First-principles data

At the DFT (r2SCAN) level, Mn3O2Te [Ibam, #72] shows an energy advantage of parallel spin alignment over the best alternative arrangement of -191 meV per magnetic atom.
At the DFT (r2SCAN) level, SnRuMn [Pnma, #62] shows an energy advantage of parallel spin alignment over the best alternative arrangement of -53 meV per magnetic atom.